Simulation summary

We ran r²SCAN on LiTb5Sn3 (space group P63/mcm) and found that its net spin moment without 4f moments (with spin-orbit coupling) is 2.61 μB per formula unit.